At the r²SCAN level, In3AlS6 [R3] shows a formation energy from the elements of -0.85 eV per atom.
At the r²SCAN level, tetragonal ordered Ta0.5Nb2.5Pt [P-4m2, No. 115] shows a formation energy from the elements of -0.46 eV per atom.
According to LAK, Ru2NiPtSi2 [P4/mmm] (remark: doubtful: it includes the strain energy of another functional's geometry) has a formation energy from the elements of -0.29 eV per atom.
According to HSE, trigonal Cu2Ga2LaY [P-3m1, No. 164] has a formation energy from the elements of -0.54 eV per atom.
At the r²SCAN+rVV10 level, triclinic C17H17N3 [P-1, No. 2] shows a formation energy from the elements of -0.01 eV per atom.
At the r²SCAN level, triclinic Ni7Pt4 [P-1, No. 2] shows a formation energy from the elements of -0.08 eV per atom.
According to r²SCAN, Zr3Se2S2 [C2/m] has a formation energy from the elements of -1.71 eV per atom.
At the r²SCAN level, rhombohedral HgNpO6Pb2 [R3, No. 146] shows a formation energy from the elements of -1.77 eV per atom.
According to r²SCAN, tetragonal Rh5Sc2Si2Sn [P4/mbm, No. 127] has a formation energy from the elements of -0.99 eV per atom.
According to r²SCAN, orthorhombic Ba2HgS5 [Pnma, No. 62] has a formation energy from the elements of -1.34 eV per atom.
At the HSE level, hexagonal Al6FeGa2 [P-62m, No. 189] shows a formation energy from the elements of -0.01 eV per atom.
At the r²SCAN level, orthorhombic CuLa6Zn5 [Immm, No. 71] shows a formation energy from the elements of -0.29 eV per atom.
At the RPA@r²SCAN level, rhombohedral CsF2I [R-3m, No. 166] shows a formation energy from the elements of -2.01 eV per atom.
At the r²SCAN level, monoclinic O12PdPu3Rb2 [C2/m, No. 12] shows a formation energy from the elements of -2.18 eV per atom.
At the MACE-MPA-0 (machine-learned potential) level, orthorhombic Ga4La3 [Immm, No. 71] shows a formation energy from the elements of -0.66 eV per atom.
At the MACE-MPA-0 (machine-learned potential) level, monoclinic Al6Co3Cu2Ir3 [Pm, No. 6] shows a formation energy from the elements of -0.16 eV per atom.
At the GGA-PBEsol level, tetragonal Al4Nb2Zr [I4/mmm, No. 139] shows a formation energy from the elements of -0.41 eV per atom.
According to r²SCAN, cubic Ba8Ga7 [P213, No. 198] has a formation energy from the elements of -0.47 eV per atom.
According to r²SCAN+rVV10, GeP [R3m] has a formation energy from the elements of -0.01 eV per atom. In experiments on GeP (C2/m), the formation enthalpy is -21 kJ/mol (298.15 K).
According to r²SCAN+rVV10, orthorhombic hafnium oxysulfide [Pnma, No. 62] has a formation energy from the elements of -2.71 eV per atom.
At the r²SCAN level, tetragonal GaNi2Pt [P4/mmm, No. 123] shows a formation energy from the elements of -0.39 eV per atom.
According to r²SCAN, orthorhombic Ge3IrMn2Sc3 [Amm2, No. 38] has a formation energy from the elements of -0.81 eV per atom.
According to r²SCAN, orthorhombic NbPd2Rh2 [Cmcm, No. 63] has a formation energy from the elements of -0.41 eV per atom.
According to optB86b-vdW, tetragonal PSTi [P4/nmm, No. 129] has a formation energy from the elements of -1.14 eV per atom.